Ba₂TiO₄ (space group #139), positive charge carriers (holes) by r2SCAN + spin-orbit coupling → Seebeck coefficient at 600 K and a carrier concentration of 1e+18 cm⁻³ 754 μV K⁻¹, Seebeck coefficient at 600 K and a carrier concentration of 1e+19 cm⁻³ 556 μV K⁻¹, Seebeck coefficient at 600 K and a carrier concentration of 1e+20 cm⁻³ 359 μV K⁻¹, Seebeck coefficient at 600 K and a carrier concentration of 1e+21 cm⁻³ 173 μV K⁻¹
Ti₄AlGe₆Si (space group #25) by r2SCAN → atomic volume 15.7 Å^3/atom
H5NCl2 (space group Imm2) by vdW-DF3-opt1 → atomic volume 13.3 Å^3/atom
BaAgGa₃ (space group #107), +2.4% biaxial strain in the (001) plane, other dimensions held by r2SCAN (remark: without LO-TO splitting) → ω_max(Γ) 153 cm-1